Calculated properties

Cr₄GeS₈ (F-43m, #216); r²SCAN (remark: without LO-TO splitting); ω_max(Γ): 395 cm^-1